According to DFT (r2SCAN), tetragonal Sc2Ag2In (No. 127) has a principal component of the electric field gradient at the scandium site of -2.20 ×10²¹ V/m², a quadrupole asymmetry parameter for scandium of 0.94, a magnitude of the Sc quadrupole coupling constant of 11.7 MHz, a maximum scandium nuclear quadrupole resonance (NQR) frequency of 2.27 MHz, a principal component of the electric field gradient at the silver site of -6.04 ×10²¹ V/m² and a quadrupole asymmetry parameter for silver of 0.72.
According to DFT (r2SCAN), SrHfWO6 (P-31c) has a principal component of the electric field gradient at the strontium site of -1.35 ×10²¹ V/m², a quadrupole asymmetry parameter for strontium of 0.00, a magnitude of the Sr quadrupole coupling constant of 9.97 MHz, a maximum strontium nuclear quadrupole resonance (NQR) frequency of 1.66 MHz, a principal component of the electric field gradient at the hafnium site of 8.77 ×10²¹ V/m² and a quadrupole asymmetry parameter for hafnium of 0.00.